Computed values

Task: estimate the r2SCAN result for a dilute Ru solute in Mn (space group I-43m) (remark: it replaces Mn).
Answer: heat of solution from its element -0.93 eV, change of volume 0.6 Å³ per solute atom and solute moment 0.1 μB

Q: What does r2SCAN give for Mn2Pd6Sb (space group C2/m)?
A: The bulk modulus is 146 GPa.

Q: What does r2SCAN+rVV10 give for Sn3O4 (space group P2_1/c) (+3% (100) biaxial strain)?
A: The volume is 16.8 Å³/atom.

Q: What does PBEsol give for ScRuAl5 (space group P4/mmm)?
A: The volume is 16.8 Å³/atom.

Task: estimate the PET-OMat-S (machine-learned potential) result for LaIrGa3 (space group I4mm) (remark: without LO-TO splitting).
Answer: highest zone-center phonon 228 cm-1

Q: What does HSE06 give for K2BiSbO4 (space group C2)?
A: The calculated smallest direct gap is 2.687 eV and the hole mass (harmonic mean over directions) is 1.520 m_e.

Q: What does r2SCAN give for BaPtSnSi2 (space group I4mm)?
A: The field gradient Vzz (Si) is 4.38 ×10²¹ V/m² and the field gradient's asymmetry (Si) is 0.01.

Q: What does HSE06+SOC give for holes in ZnAu2(CN)8·8H2O (space group P-1) (remark: The holes are so heavy that they may hop rather than move in bands, which the calculation assumes)?
A: The Seebeck coefficient at 600 K (doping 1e+18 per cm³) is 717 μV/K, the Seebeck coefficient at 600 K (doping 1e+19 per cm³) is 518 μV/K, the Seebeck coefficient at 600 K (doping 1e+20 per cm³) is 318 μV/K and the Seebeck coefficient at 600 K (doping 1e+21 per cm³) is 97 μV/K.

Task: estimate the PBEsol result for BaCaZnBi2 (space group Cmc2_1).
Answer: calculated band gap 0.00 eV

Task: estimate the r2SCAN+SOC result for NaTl3Ce2Se6 (space group C2/m).
Answer: r2SCAN gap with the coupling 0.56 eV

Q: What does PET-OMAD-S+D3(BJ) (machine-learned potential) give for the (100) surface of RhSnTe (space group P21/c) (11.8 Å film)?
A: The surface energy is 1.23 J/m2.

Q: What does r2SCAN+rVV10 give for K2VAs2 (space group Ibam) (temp. 600 K)?
A: The median speed (heat carriers along the best direction) is 2.4 km/s and the median lifetime (heat carriers along the best direction) is 2.3 ps.

Q: What does r2SCAN+rVV10 give for RaP2 (space group P2_1/c)?
A: The nearest neighbours (P–P) is 2.20 Å and the nearest neighbours (Ra–P) is 3.33 Å.

Q: What does PBEsol+DMFT give for Fe2Rh5Si (space group Pbam)?
A: The largest lasting moment of a d shell in the paramagnet is 2.826 μB and the largest instantaneous moment of a d shell is 3.004 μB.

Task: estimate the r2SCAN+rVV10 result for Rb2CeAcTe4 (space group P2/m).
Answer: mean Bader basin volume (Rb) 30.4 Å³, mean Bader basin volume (Ce) 23.5 Å³, mean Bader basin volume (Ac) 27.6 Å³ and mean Bader basin volume (Te) 54.8 Å³

Q: What does HSE06 give for electrons trapped by the film itself in Zr0.3333O0.6667 glass (mean of the individual site values) (remark: this method failed its lab check; a learned potential made the glass)?
A: The effective correlation energy U (charge -1) is 0.14 eV.